Calculated properties

Compound, Space group, Theory, Modulus of rigidity [GPa], Elastic modulus [GPa]
LaSb₃Te₆, "P2₁/m, monoclinic", r2SCAN+rVV10, 13, 34